DFT results

According to DFT-r2SCAN, LaMnIrGe₂ (space group I-4m2) has a Mn quadrupolar coupling constant CQ (absolute value) of 4.94 MHz, a frequency of the uppermost Mn NQR line of 1.47 MHz, a Vzz(Ge) of 7.96 ×10²¹ V/m², a Ge-site field-gradient asymmetry parameter of 0.66, a Ge quadrupolar coupling constant CQ (absolute value) of 37.7 MHz and a frequency of the uppermost Ge NQR line of 6.06 MHz. According to DFT-r2SCAN, LaAu₂Sn (space group P6₃/mmc) has a density of states at the Fermi level with spin-orbit coupling of 0.53 per eV per atom. At the r²SCAN with HSE06 band edges level, a Ba vacancy defect (Vac(Ba)) in BaPdTeO₆ (space group P312) shows a photoluminescence linewidth at room temperature for recombination of a conduction-band electron with the defect in charge state -1 of 0.48 eV. According to DFT-r2SCAN, Mg₃HfCu₈ (space group P3m1) has a colour parameter L* of 86, an a* of -1, a CIE 1976 b* coordinate of 4 and a C* value in CIELAB color space of 4. At the DFT-r2SCAN level, WMnCoIr (space group Pmmm) shows a magnitude of ms(W) with SOC of 0.44 μ_B, a magnitude of ms(Mn) with SOC of 2.73 μ_B, a magnitude of ms(Co) with SOC of 1.28 μ_B and a net spin magnetic moment including spin–orbit interaction of 0.92 μB per formula unit. According to DFT-r2SCAN, YMgGaSn (space group Pmmm) has a hyperbolic spectral bandwidth Δ(ħω) of 0.00 eV and an average imaginary part of the interband relative permittivity (800–2500 nm) of 31. At the DFT (LDA) level, CsLiCdTe₂ (space group I-4m2) shows a theoretical energy band gap of 1.34 eV. According to RPBE, the Pd₃Pt₂Be₄(001) surface (space group I4/mmm) has a RPBE adsorption energy of H of -0.22 eV, a RPBE adsorption energy of S of -0.82 eV and a RPBE adsorption energy difference E_ads(H) − E_ads(S) of 0.59 eV. According to DFT-PBEsol, SrCu₂Te₂ (space group I4/mmm) (-2.4% strain applied along the [100] axis) (remark: without LO-TO splitting) has a highest optical phonon frequency at Γ of 150 cm-1. According to DFT-HSE06, a complex of substitutional Ga on the Si site and substitutional vanadium on the Si site in 4H-SiC (remark: shallow levels aren't counted) has a max. stable charge state of 0 e and a lowest stable charge state of -2 e. At the DFT-r2SCAN level, YAuGa (space group P63/mmc) shows a hyperbolic spectral bandwidth Δ(ħω) of 0.00 eV and an average imaginary part of the interband relative permittivity (800–2500 nm) of 17. According to r²SCAN+rVV10 shifted to the HSE06 gap, Cs₂HoYSe₄ (space group P2/m) (remark: 4f levels left out) has a theoretical absorption onset relative to the band gap of 0.73 eV, a direct absorption onset at α = 10 μm⁻¹ of 3.42 eV, a direct contribution to the absorption coefficient at 589 nm of 0.00 per μm and an ideal solar cell efficiency for a 0.5 μm thick absorber with direct absorption only of 1.6 %. According to r²SCAN and HSE06, KFe2S3 (space group Cmcm) has a static dielectric constant of 9.9. According to r²SCAN+rVV10, ScAlTe₃ (space group Ama2) (remark: elastically unstable) has an elastic modulus c44 of -5.5 GPa, an elastic modulus c55 of 22.3 GPa and an elastic modulus c66 of 12.4 GPa. At the r²SCAN, from the elastic constants level, Ni3Sn-type LaAl₃ (space group P6₃/mmc) shows a polycrystalline P-wave velocity VP of 5.45 km s⁻¹, a shear-wave speed in the polycrystal of 3.20 km s⁻¹ and a Debye characteristic temperature from elastic data of 367 K. According to DFT-PBEsol, a neutral Te vacancy defect (Vac(Te)) in Sc₄C₂SbTe (space group P-6m2) (calculated in a cell of 32 atoms) has a near-Fermi-level density of states (DOS, window half-width ≈ 0.4 eV) of 0.423 states/eV per atom.